Simulation summary

Formula & Symmetry & Theory & Result \\
\hline
YPdZn4 & No. 160 & PBEsol & minimum optical phonon frequency ω_min at the Γ point (imaginary modes negative) 74.33 cm^-1 \\
C15 Laves phase BaRh2 & - & r2SCAN & rhodium site moment 0.28 μB \\